According to r²SCAN shifted to the HSE06 gap, tetragonal rubidium barium osmium oxide Rb2BaOs2O7 in I4/mmm, tetragonal has a calculated absorption onset relative to the band gap of 0.37 eV, an energy at which direct absorption first reaches 10 per micrometre of 2.64 eV, a 589 nm absorption coefficient due to k-conserving transitions of 0.00 per μm and a photovoltaic efficiency limit of a 0.5 μm film from direct optical transitions of 11.8 %.
At the r²SCAN shifted to the HSE06 gap level, Ba2ZrW2N6 in R-3m shows a calculated absorption onset relative to the band gap of 0.74 eV, an energy at which direct absorption first reaches 10 per micrometre of 3.29 eV, a 589 nm absorption coefficient due to k-conserving transitions of 0.00 per μm and a photovoltaic efficiency limit of a 0.5 μm film from direct optical transitions of 9.4 %.
According to r²SCAN+rVV10 shifted to the HSE06 gap, orthorhombic barium indium telluride BaIn2Te4 in Cccm, orthorhombic has a calculated absorption onset relative to the band gap of 0.86 eV, an energy at which direct absorption first reaches 10 per micrometre of 2.72 eV, a 589 nm absorption coefficient due to k-conserving transitions of 0.024 per μm and a photovoltaic efficiency limit of a 0.5 μm film from direct optical transitions of 8.3 %.
At the r²SCAN+rVV10 shifted to the HSE06 gap level, triclinic TaRbSiS5 in P-1, triclinic shows a calculated absorption onset relative to the band gap of 0.01 eV, an energy at which direct absorption first reaches 10 per micrometre of 1.82 eV, a 589 nm absorption coefficient due to k-conserving transitions of 14 per μm and a photovoltaic efficiency limit of a 0.5 μm film from direct optical transitions of 30.5 %.
At the r²SCAN+U shifted to the HSE06 gap level, orthorhombic thallium nickel oxide Tl2NiO4 in Ima2, orthorhombic shows a calculated absorption onset relative to the band gap of 0.25 eV, an energy at which direct absorption first reaches 10 per micrometre of 2.57 eV, a 589 nm absorption coefficient due to k-conserving transitions of 5.8 per μm and a photovoltaic efficiency limit of a 0.5 μm film from direct optical transitions of 21.9 %.
According to r²SCAN shifted to the HSE06 gap, monoclinic chromium sulfide Cr2S3 in P2_1/m, monoclinic has a calculated absorption onset relative to the band gap of 0.47 eV, an energy at which direct absorption first reaches 10 per micrometre of 2.32 eV, a 589 nm absorption coefficient due to k-conserving transitions of 0.71 per μm and a photovoltaic efficiency limit of a 0.5 μm film from direct optical transitions of 15.1 %.
At the r²SCAN+rVV10 shifted to the HSE06 gap level, triclinic NaEu(C2O4)(SO3)·3H2O in P-1, triclinic shows a calculated absorption onset relative to the band gap of 0.02 eV, an energy at which direct absorption first reaches 10 per micrometre of 2.22 eV, a 589 nm absorption coefficient due to k-conserving transitions of 0.00 per μm and a photovoltaic efficiency limit of a 0.5 μm film from direct optical transitions of 16.7 %.
According to r²SCAN+U shifted to the HSE06 gap, monoclinic potassium thallium uranium bromide K2TlUBr8 in P2/m, monoclinic has a calculated absorption onset relative to the band gap of 0.19 eV, an energy at which direct absorption first reaches 10 per micrometre of 1.07 eV, a 589 nm absorption coefficient due to k-conserving transitions of 3.2 per μm and a photovoltaic efficiency limit of a 0.5 μm film from direct optical transitions of 13.8 %.
According to r²SCAN+rVV10 shifted to the HSE06 gap, TlCeS2Cl in P21/m has a calculated absorption onset relative to the band gap of 0.37 eV, an energy at which direct absorption first reaches 10 per micrometre of 2.43 eV, a 589 nm absorption coefficient due to k-conserving transitions of 1.6 per μm and a photovoltaic efficiency limit of a 0.5 μm film from direct optical transitions of 17.0 %.
According to r²SCAN shifted to the HSE06 gap, monoclinic yttrium scandium nickel antimonide YScNi2Sb2 in Pm, monoclinic has a calculated absorption onset relative to the band gap of 0.90 eV, an energy at which direct absorption first reaches 10 per micrometre of 1.36 eV, a 589 nm absorption coefficient due to k-conserving transitions of 46 per μm and a photovoltaic efficiency limit of a 0.5 μm film from direct optical transitions of 4.7 %.
According to r²SCAN shifted to the HSE06 gap, rhombohedral sodium indium osmium oxide Na3In3OsO8 in R-3m, rhombohedral has a calculated absorption onset relative to the band gap of 0.23 eV, an energy at which direct absorption first reaches 10 per micrometre of 1.37 eV, a 589 nm absorption coefficient due to k-conserving transitions of 0.00 per μm and a photovoltaic efficiency limit of a 0.5 μm film from direct optical transitions of 16.7 %.
At the r²SCAN shifted to the HSE06 gap level, rhombohedral barium ruthenium iridium oxide Ba2RuIrO6 in R-3m, rhombohedral shows a calculated absorption onset relative to the band gap of 0.02 eV, an energy at which direct absorption first reaches 10 per micrometre of 1.33 eV, a 589 nm absorption coefficient due to k-conserving transitions of 40 per μm and a photovoltaic efficiency limit of a 0.5 μm film from direct optical transitions of 32.5 %.
According to r²SCAN shifted to the HSE06 gap+SOC, monoclinic BiSbTe3 in P2_1/m, monoclinic has a calculated absorption onset relative to the band gap of 0.16 eV, an energy at which direct absorption first reaches 10 per micrometre of 0.75 eV, a 589 nm absorption coefficient due to k-conserving transitions of 65 per μm and a photovoltaic efficiency limit of a 0.5 μm film from direct optical transitions of 8.2 %.
According to r²SCAN shifted to the HSE06 gap, Sr2InTiS5 in Cmc21 has a calculated absorption onset relative to the band gap of 0.12 eV, an energy at which direct absorption first reaches 10 per micrometre of 4.21 eV, a 589 nm absorption coefficient due to k-conserving transitions of 0.00 per μm and a photovoltaic efficiency limit of a 0.5 μm film from direct optical transitions of 9.0 %.
According to r²SCAN+U shifted to the HSE06 gap, Ni5O8 in R-3m has a calculated absorption onset relative to the band gap of 0.27 eV, an energy at which direct absorption first reaches 10 per micrometre of 2.74 eV, a 589 nm absorption coefficient due to k-conserving transitions of 0.00 per μm and a photovoltaic efficiency limit of a 0.5 μm film from direct optical transitions of 14.3 %.
According to r²SCAN+rVV10 shifted to the HSE06 gap, trigonal rubidium sodium iridium bromide RbNaIrBr6 in P312, trigonal has a calculated absorption onset relative to the band gap of 0.10 eV, an energy at which direct absorption first reaches 10 per micrometre of 1.35 eV, a 589 nm absorption coefficient due to k-conserving transitions of 6.0 per μm and a photovoltaic efficiency limit of a 0.5 μm film from direct optical transitions of 27.9 %.
At the r²SCAN shifted to the HSE06 gap level, monoclinic AgAsO3 in C2/m, monoclinic shows a calculated absorption onset relative to the band gap of 0.80 eV, an energy at which direct absorption first reaches 10 per micrometre of 4.61 eV, a 589 nm absorption coefficient due to k-conserving transitions of 0.52 per μm and a photovoltaic efficiency limit of a 0.5 μm film from direct optical transitions of 11.6 %.
At the r²SCAN shifted to the HSE06 gap level, PuMnBe2H8 in P-31m shows a calculated absorption onset relative to the band gap of 0.42 eV, an energy at which direct absorption first reaches 10 per micrometre of 2.97 eV, a 589 nm absorption coefficient due to k-conserving transitions of 0.00 per μm and a photovoltaic efficiency limit of a 0.5 μm film from direct optical transitions of 4.6 %.
At the r²SCAN+rVV10 shifted to the HSE06 gap level, monoclinic potassium cadmium tin telluride K2Cd2SnTe4 in C2/m, monoclinic shows a calculated absorption onset relative to the band gap of 0.63 eV, an energy at which direct absorption first reaches 10 per micrometre of 2.53 eV, a 589 nm absorption coefficient due to k-conserving transitions of 1.2 per μm and a photovoltaic efficiency limit of a 0.5 μm film from direct optical transitions of 16.1 %.
At the r²SCAN shifted to the HSE06 gap level, SnAs2Se4 in Cmcm shows a calculated absorption onset relative to the band gap of 0.45 eV, an energy at which direct absorption first reaches 10 per micrometre of 0.98 eV, a 589 nm absorption coefficient due to k-conserving transitions of 73 per μm and a photovoltaic efficiency limit of a 0.5 μm film from direct optical transitions of 3.1 %.
According to r²SCAN shifted to the HSE06 gap, trigonal CrAcPoO6 in P-31c, trigonal has a calculated absorption onset relative to the band gap of 0.20 eV, an energy at which direct absorption first reaches 10 per micrometre of 2.32 eV, a 589 nm absorption coefficient due to k-conserving transitions of 0.058 per μm and a photovoltaic efficiency limit of a 0.5 μm film from direct optical transitions of 15.6 %.
According to r²SCAN shifted to the HSE06 gap, orthorhombic potassium sodium platinum oxide KNa2PtO2 in Pnnm, orthorhombic has a calculated absorption onset relative to the band gap of 0.04 eV, an energy at which direct absorption first reaches 10 per micrometre of 3.97 eV, a 589 nm absorption coefficient due to k-conserving transitions of 1.5 per μm and a photovoltaic efficiency limit of a 0.5 μm film from direct optical transitions of 14.9 %.
At the r²SCAN+U shifted to the HSE06 gap level, LiCoRuF6 in P-31c shows a calculated absorption onset relative to the band gap of 0.17 eV, an energy at which direct absorption first reaches 10 per micrometre of 4.32 eV, a 589 nm absorption coefficient due to k-conserving transitions of 0.00 per μm and a photovoltaic efficiency limit of a 0.5 μm film from direct optical transitions of 2.2 %.
According to r²SCAN shifted to the HSE06 gap, LaBeThN3 in P21/m has a calculated absorption onset relative to the band gap of 0.66 eV, an energy at which direct absorption first reaches 10 per micrometre of 3.17 eV, a 589 nm absorption coefficient due to k-conserving transitions of 2.5 per μm and a photovoltaic efficiency limit of a 0.5 μm film from direct optical transitions of 16.3 %.
According to r²SCAN+rVV10 shifted to the HSE06 gap, rhombohedral barium uranium zirconium sulfide Ba3UZrS6 in R-3c, rhombohedral has a calculated absorption onset relative to the band gap of 0.25 eV, an energy at which direct absorption first reaches 10 per micrometre of 0.94 eV, a 589 nm absorption coefficient due to k-conserving transitions of 14 per μm and a photovoltaic efficiency limit of a 0.5 μm film from direct optical transitions of 16.3 %.
At the r²SCAN shifted to the HSE06 gap level, NiIn10S10 in Pbam shows a calculated absorption onset relative to the band gap of 0.03 eV, an energy at which direct absorption first reaches 10 per micrometre of 2.15 eV, a 589 nm absorption coefficient due to k-conserving transitions of 7.1 per μm and a photovoltaic efficiency limit of a 0.5 μm film from direct optical transitions of 6.1 %.
According to r²SCAN shifted to the HSE06 gap, orthorhombic Ca3C3Cl2 in Cmcm, orthorhombic has a calculated absorption onset relative to the band gap of 0.30 eV, a 589 nm absorption coefficient due to k-conserving transitions of 0.0050 per μm and a photovoltaic efficiency limit of a 0.5 μm film from direct optical transitions of 14.1 %.